Computed values

Calculations on Sr3Ca3SnS8 [R-3m] with r2SCAN+SOC yield a Seebeck coefficient at zero doping and 900 K with 1/τ(E) ∝ DOS(E) of -820 uV/K.